Computed values

| Crystal | Space group | Case | observed | Method | Remark | Result |
|---|---|---|---|---|---|---|
| ThSi2-type yttrium disilicide | - | - | - | r2SCAN | - | net magnetic moment μ 0.00 Bohr magnetons per atom |
| Ir<sub>2</sub>PtO<sub>6</sub> | P4<sub>2</sub>/mnm | - | - | r2SCAN | - | maximum atomic magnetic moment μ<sub>max</sub> 0.28 μB; saturation magnetization 0.17 T; magnitude of the spin polarization at the Fermi level 16 %; energy change from FM to the most stable non-FM ordering 4 meV per magnetic atom |
| amorphous S-As-In (23 at.% As and 7 at.% In, balance S) | - | - | - | r²SCAN+rVV10 | a learned potential made the glass | harmonic phonon specific heat at 500 K 0.502 J/g·K; harmonic phonon specific heat at 600 K 0.508 J/g·K |
| La2Ru2Al | Immm | - | - | r2SCAN | - | λ<sub>dip</sub> (reflectance) 630 nm; reflectivity at the dip wavelength 52 % |
| Al<sub>4</sub>NiCoRh<sub>2</sub> | P4mm | - | - | HSE06 | - | net magnetic moment μ 0.17 Bohr magnetons per atom |
| MoPt2 | Immm | - | - | r2SCAN | - | Pt–Pt nearest-neighbor distance 2.71 Å; Mo–Mo nearest-neighbor distance 2.76 Å |
| Hf<sub>5</sub>Sc | Cm | - | - | r2SCAN | - | DOS at the Fermi level 0.64 per eV per atom |
| ilmenite-type calcium stannate | - | - | - | r2SCAN | without LO-TO splitting | highest phonon wavenumber at q = 0 (without LO–TO splitting) 624 1/cm |
| Tl<sub>3</sub>YAc<sub>2</sub>Te<sub>6</sub> | C2/m | +2% biaxial strain in the (010) plane | - | PBEsol | - | lowest optical-branch frequency at the BZ center (negative for an imaginary mode) 23.86 1/cm |
| L21 InAu<sub>2</sub>Pr | - | - | - | r2SCAN | - | elastic stiffness constant C<sub>11</sub> 112 GPa; elastic stiffness constant C<sub>12</sub> 79.1 GPa; elastic stiffness constant C<sub>44</sub> 16.7 GPa |
| BaPtO2 | Cmcm, no. 63 | - | - | r2SCAN | - | mean Bader basin volume V<sub>Bader</sub> of Ba 25.1 Å³; mean Bader basin volume V<sub>Bader</sub> of Pt 20.7 Å³; mean Bader basin volume V<sub>Bader</sub> of O 13.6 Å³ |
| CrFeTl<sub>2</sub>F<sub>6</sub> | I4/mmm | - | - | r²SCAN+U | - | energy above hull (E<sub>hull</sub>) 38 meV/atom; ρ 6.93 g/cm3; formation energy with SOC -2.333 eV per atom |
| Mg<sub>4</sub>Hg<sub>2</sub>SeTe<sub>5</sub> | P3m1 | -1.6% uniaxial strain along [11-20] | - | HSE06 | - | calculated bandgap energy 0.66 eV |
| cubic aluminum arsenide | - | on the r2SCAN structure | smallest direct gap = 3.02 eV (300 K) | LC-ωPBE | - | calculated minimum direct band gap 7.40 eV |
| FeMn<sub>3</sub>Se<sub>6</sub> | R3 | - | - | r2SCAN | - | volume 20.6 Å³ per atom |
| Ba<sub>3</sub>P<sub>2</sub>Se<sub>8</sub> | P2<sub>1</sub>/c | Pm replacing Ba (PmBa), site 4e at 0.08 0.01 0.15 | - | r²SCAN+rVV10 with HSE06 band edges | further charges may be stable; 4f levels left out | (1+/1-) defect level above the top of the valence band 1.74 eV; (1+/1-) defect level below the bottom of the conduction band 0.29 eV |